DFT results

At the DFT (PBEsol) level, Ni3Al2Te2 [#166] shows a cell volume (hexagonal axes) of 352.6 Å³ and a number of formula units Z of 3. At the r2SCAN+U level, In11W12BO48 [#35] shows a cell volume (Z = 2) of 1732 Å³.